First-principles data

C1 Cu1 Ir1 Y2 (P4/mmm) was studied in r2SCAN, where its resistivity times mean free path, ρλ (along c) equals 17.91 10⁻¹⁶ Ω m².